Simulation summary

K2Cd(SeO3)2 in R-3m, no. 166, F incorporated on the O sublattice, at the allowed chemical potentials that minimize its formation energy
functional: r2SCAN with HSE06 band edges
ΔEf(q = +1) with the Fermi energy at the VBM: -1.12 eV
ΔEf(q = 0) with the Fermi energy at the VBM: 1.35 eV
ΔEf(q = -1) with the Fermi energy at the VBM: 4.73 eV

K4SnO4 in P-1, F on O's site, site 2i at 0.03 0.8 0.88, in the growth that favours it most
functional: r2SCAN with HSE06 band edges
remark: further charges may be stable
ΔEf(q = +1) with the Fermi energy at the VBM: -1.57 eV
ΔEf(q = 0) with the Fermi energy at the VBM: 1.62 eV
ΔEf(q = -1) with the Fermi energy at the VBM: 4.75 eV

AgBi4F13 in I-4, interstitial Bi, in the growth that favours it most
functional: r2SCAN with HSE06 band edges
remark: further charges may be stable
ΔEf(q = -3) with the Fermi energy at the VBM: 17.62 eV

4H-SiC in P63mc, no. 186, Er incorporated on the C sublattice, 2a site (0, 0, 0.19), most favorable growth conditions for the defect
functional: r2SCAN with HSE06 band edges
remark: further charges may be stable
ΔEf(q = +3) with the Fermi energy at the VBM: 5.88 eV
ΔEf(q = +2) with the Fermi energy at the VBM: 7.14 eV
ΔEf(q = +1) with the Fermi energy at the VBM: 9.22 eV
ΔEf(q = 0) with the Fermi energy at the VBM: 11.89 eV
ΔEf(q = -1) with the Fermi energy at the VBM: 14.47 eV

Ba2OSe in Pmn21, no. 31, Se vacancy, at the allowed chemical potentials that minimize its formation energy
functional: r2SCAN+rVV10 with HSE06 band edges
remark: further charges may be stable
ΔEf(q = +2) with the Fermi energy at the VBM: -4.13 eV
ΔEf(q = +1) with the Fermi energy at the VBM: -2.66 eV
ΔEf(q = 0) with the Fermi energy at the VBM: -0.07 eV

PrOBr in P4/nmm, no. 129, F incorporated on the O sublattice, at the allowed chemical potentials that minimize its formation energy
functional: r2SCAN+rVV10 with HSE06 band edges
remark: further charges may be stable
ΔEf(q = +1) with the Fermi energy at the VBM: -4.33 eV
ΔEf(q = 0) with the Fermi energy at the VBM: 0.99 eV
ΔEf(q = -1) with the Fermi energy at the VBM: 6.57 eV

Ag3BiO3 in I41, C on O's site, site 8b at 0.04 0.91 0.66, in equilibrium with the phases into which the crystal would decompose
functional: r2SCAN with HSE06 band edges
ΔEf(q = +2) with the Fermi energy at the VBM: 6.49 eV
ΔEf(q = +1) with the Fermi energy at the VBM: 7.34 eV
ΔEf(q = -1) with the Fermi energy at the VBM: 10.51 eV
ΔEf(q = -2) with the Fermi energy at the VBM: 11.98 eV

Ta2RuPtSn2 in I-42d, no. 122, Ga incorporated on the Sn sublattice, at the allowed chemical potentials that minimize its formation energy
functional: r2SCAN with HSE06 band edges
ΔEf(q = 0) with the Fermi energy at the VBM: 1.38 eV
ΔEf(q = -1) with the Fermi energy at the VBM: 1.39 eV

ordered AgGa0.5Al0.5Se2 in I-4, no. 82, Si incorporated on the Ga sublattice, at the allowed chemical potentials that minimize its formation energy
functional: r2SCAN+rVV10 with HSE06 band edges
ΔEf(q = +1) with the Fermi energy at the VBM: -0.36 eV
ΔEf(q = 0) with the Fermi energy at the VBM: 1.50 eV
ΔEf(q = -1) with the Fermi energy at the VBM: 3.38 eV

normal spinel Mg2TiO4, N incorporated on the O sublattice, at the allowed chemical potentials that minimize its formation energy
functional: r2SCAN with HSE06 band edges
ΔEf(q = 0) with the Fermi energy at the VBM: 2.86 eV
ΔEf(q = -1) with the Fermi energy at the VBM: 5.68 eV

Sc3GaO6 in R-3, no. 148, Ga-on-Sc antisite defect, at the allowed chemical potentials that minimize its formation energy
functional: r2SCAN with HSE06 band edges
remark: further charges may be stable
ΔEf(q = +2) with the Fermi energy at the VBM: -0.93 eV
ΔEf(q = +1) with the Fermi energy at the VBM: -0.42 eV
ΔEf(q = 0) with the Fermi energy at the VBM: 0.47 eV